Simulation summary

cubic MgNiIrAl (F-43m); r2SCAN; energy above hull: 21 meV/atom; cohesive energy: 4.87 eV/atom; states at Fermi level: 0.37 per eV per atom; unenhanced Sommerfeld coefficient: 3.52 mJ/(mol K²); density: 9.41 g/cm³; formation energy with spin-orbit coupling: -0.589 eV/atom
tetragonal NdNi2Ge2 (I4/mmm); r2SCAN; energy above hull: 0.0 meV/atom; states at Fermi level: 0.66 per eV per atom; unenhanced Sommerfeld coefficient: 7.80 mJ/(mol K²); density: 8.11 g/cm³
CaInGa2 (P4/mmm); r2SCAN; energy above hull: 169 meV/atom; cohesive energy: 2.86 eV/atom; states at Fermi level: 0.38 per eV per atom; unenhanced Sommerfeld coefficient: 3.56 mJ/(mol K²); density: 5.61 g/cm³
orthorhombic Y3BiAs (Pnma); r2SCAN+rVV10; energy above hull: 44 meV/atom; cohesive energy: 4.89 eV/atom; states at Fermi level: 0.65 per eV per atom; unenhanced Sommerfeld coefficient: 7.70 mJ/(mol K²); density: 6.64 g/cm³; formation energy with spin-orbit coupling: -1.149 eV/atom
tetragonal Ho5Ga3 (P4/ncc); r2SCAN; energy above hull: 10 meV/atom; states at Fermi level: 0.61 per eV per atom; unenhanced Sommerfeld coefficient: 11.52 mJ/(mol K²); density: 8.59 g/cm³
orthorhombic Ag2Au2Ga (Cmcm); r2SCAN; energy above hull: 65 meV/atom; cohesive energy: 3.15 eV/atom; states at Fermi level: 0.32 per eV per atom; unenhanced Sommerfeld coefficient: 3.75 mJ/(mol K²); density: 12.66 g/cm³; formation energy with spin-orbit coupling: -0.062 eV/atom
Ba6Pd3Ag (P21/m); r2SCAN; energy above hull: 30 meV/atom; cohesive energy: 3.15 eV/atom; states at Fermi level: 0.65 per eV per atom; unenhanced Sommerfeld coefficient: 15.4 mJ/(mol K²); density: 5.27 g/cm³
monoclinic MgTaPd4 (C2/m); r2SCAN; energy above hull: 87 meV/atom; cohesive energy: 4.82 eV/atom; states at Fermi level: 0.48 per eV per atom; unenhanced Sommerfeld coefficient: 6.78 mJ/(mol K²); density: 11.24 g/cm³; formation energy with spin-orbit coupling: -0.471 eV/atom
tetragonal NiGe4 (I4/mmm); r2SCAN; energy above hull: 194 meV/atom; cohesive energy: 3.95 eV/atom; states at Fermi level: 0.39 per eV per atom; unenhanced Sommerfeld coefficient: 4.55 mJ/(mol K²); density: 6.78 g/cm³
orthorhombic Ag2ZnGa (Imm2); r2SCAN; energy above hull: 30 meV/atom; cohesive energy: 2.52 eV/atom; states at Fermi level: 0.25 per eV per atom; unenhanced Sommerfeld coefficient: 2.36 mJ/(mol K²); density: 8.97 g/cm³
hexagonal Pd6Sn2Si (P-62m); r2SCAN; energy above hull: 0.0 meV/atom; cohesive energy: 4.59 eV/atom; states at Fermi level: 0.20 per eV per atom; unenhanced Sommerfeld coefficient: 4.23 mJ/(mol K²); density: 10.37 g/cm³; formation energy with spin-orbit coupling: -0.611 eV/atom
cubic TiCoPtIn (F-43m); r2SCAN; energy above hull: 13 meV/atom; cohesive energy: 4.94 eV/atom; states at Fermi level: 0.24 per eV per atom; unenhanced Sommerfeld coefficient: 2.24 mJ/(mol K²); density: 11.12 g/cm³; formation energy with spin-orbit coupling: -0.565 eV/atom
tetragonal Sc3Mg (P4/mmm); r2SCAN; energy above hull: 23 meV/atom; cohesive energy: 3.45 eV/atom; states at Fermi level: 0.69 per eV per atom; unenhanced Sommerfeld coefficient: 6.48 mJ/(mol K²); density: 2.70 g/cm³
hexagonal Ag2Au6Si (P-62m); r2SCAN; energy above hull: 77 meV/atom; cohesive energy: 3.41 eV/atom; states at Fermi level: 0.23 per eV per atom; unenhanced Sommerfeld coefficient: 4.86 mJ/(mol K²); density: 15.13 g/cm³; formation energy with spin-orbit coupling: 0.025 eV/atom
cubic Cu2CoGa (F-43m); r2SCAN; energy above hull: 61 meV/atom; cohesive energy: 3.88 eV/atom; states at Fermi level: 0.34 per eV per atom; unenhanced Sommerfeld coefficient: 3.16 mJ/(mol K²); density: 8.87 g/cm³
cubic CuInSn (F-43m); r2SCAN; energy above hull: 26 meV/atom; cohesive energy: 3.20 eV/atom; states at Fermi level: 0.34 per eV per atom; unenhanced Sommerfeld coefficient: 2.40 mJ/(mol K²); density: 7.71 g/cm³; formation energy with spin-orbit coupling: -0.015 eV/atom
cubic SrMg3Rh (Pm-3m); r2SCAN; energy above hull: 33 meV/atom; cohesive energy: 2.73 eV/atom; states at Fermi level: 0.54 per eV per atom; unenhanced Sommerfeld coefficient: 6.35 mJ/(mol K²); density: 3.40 g/cm³
BaCu2Zn (Pmmn); r2SCAN; energy above hull: 20 meV/atom; cohesive energy: 2.93 eV/atom; states at Fermi level: 0.58 per eV per atom; unenhanced Sommerfeld coefficient: 5.44 mJ/(mol K²); density: 6.12 g/cm³
MnPd3Sn (C2/c); r2SCAN; energy above hull: 31 meV/atom; cohesive energy: 4.26 eV/atom; states at Fermi level: 0.35 per eV per atom; unenhanced Sommerfeld coefficient: 4.15 mJ/(mol K²); density: 10.23 g/cm³; formation energy with spin-orbit coupling: -0.498 eV/atom
BaAu10In2 (Fmmm); r2SCAN; energy above hull: 60 meV/atom; cohesive energy: 3.41 eV/atom; states at Fermi level: 0.25 per eV per atom; unenhanced Sommerfeld coefficient: 7.7 mJ/(mol K²); density: 14.49 g/cm³; formation energy with spin-orbit coupling: -0.244 eV/atom
orthorhombic Ca2NiCuGa (Imm2); r2SCAN; energy above hull: 17 meV/atom; cohesive energy: 3.42 eV/atom; states at Fermi level: 0.56 per eV per atom; unenhanced Sommerfeld coefficient: 6.65 mJ/(mol K²); density: 4.54 g/cm³
Sr2CaAg2 (P4/mbm); r2SCAN; energy above hull: 4 meV/atom; cohesive energy: 2.53 eV/atom; states at Fermi level: 0.74 per eV per atom; unenhanced Sommerfeld coefficient: 8.80 mJ/(mol K²); density: 4.36 g/cm³
tetragonal YPdSn2 (P4/nmm); r2SCAN; energy above hull: 42 meV/atom; cohesive energy: 4.39 eV/atom; states at Fermi level: 0.29 per eV per atom; unenhanced Sommerfeld coefficient: 2.76 mJ/(mol K²); density: 7.67 g/cm³; formation energy with spin-orbit coupling: -0.706 eV/atom
GdTl (P4/mmm); r2SCAN; energy above hull: 0.0 meV/atom; cohesive energy: 3.53 eV/atom; states at Fermi level: 0.62 per eV per atom; unenhanced Sommerfeld coefficient: 2.90 mJ/(mol K²); density: 10.95 g/cm³; formation energy with spin-orbit coupling: -0.534 eV/atom
monoclinic Y3Sc7 (C2/m); r2SCAN; energy above hull: 85 meV/atom; cohesive energy: 3.97 eV/atom; states at Fermi level: 1.18 per eV per atom; unenhanced Sommerfeld coefficient: 27.7 mJ/(mol K²); density: 3.47 g/cm³
orthorhombic La2PtZn3 (Pmm2); r2SCAN; energy above hull: 17 meV/atom; cohesive energy: 3.66 eV/atom; states at Fermi level: 0.65 per eV per atom; unenhanced Sommerfeld coefficient: 9.18 mJ/(mol K²); density: 8.16 g/cm³; formation energy with spin-orbit coupling: -0.662 eV/atom
tetragonal Sr2PdZn4Ga3 (P-4m2); r2SCAN; energy above hull: 44 meV/atom; cohesive energy: 2.65 eV/atom; states at Fermi level: 0.36 per eV per atom; unenhanced Sommerfeld coefficient: 8.5 mJ/(mol K²); density: 6.24 g/cm³
tetragonal La2Zn4Ga3Si (P-4m2); r2SCAN; energy above hull: 32 meV/atom; cohesive energy: 3.23 eV/atom; states at Fermi level: 0.30 per eV per atom; unenhanced Sommerfeld coefficient: 7.1 mJ/(mol K²); density: 6.68 g/cm³
rhombohedral Ta3VMoSe10 (R3m); r2SCAN+rVV10; energy above hull: 26 meV/atom; cohesive energy: 5.07 eV/atom; states at Fermi level: 0.32 per eV per atom; unenhanced Sommerfeld coefficient: 11.2 mJ/(mol K²); density: 7.58 g/cm³; formation energy with spin-orbit coupling: -0.870 eV/atom
cubic Ta3Cu3N (Fd-3m); r2SCAN; energy above hull: 54 meV/atom; cohesive energy: 6.18 eV/atom; states at Fermi level: 0.55 per eV per atom; unenhanced Sommerfeld coefficient: 9.10 mJ/(mol K²); density: 13.4 g/cm³; formation energy with spin-orbit coupling: -0.421 eV/atom
monoclinic Pd8Sb2P (C2/m); r2SCAN; energy above hull: 36 meV/atom; cohesive energy: 4.19 eV/atom; states at Fermi level: 0.38 per eV per atom; unenhanced Sommerfeld coefficient: 9.9 mJ/(mol K²); density: 10.55 g/cm³; formation energy with spin-orbit coupling: -0.428 eV/atom
hexagonal Sc2Fe6Ge3 (P-62m); r2SCAN; energy above hull: 120 meV/atom; cohesive energy: 4.58 eV/atom; states at Fermi level: 0.58 per eV per atom; unenhanced Sommerfeld coefficient: 15.0 mJ/(mol K²); density: 6.49 g/cm³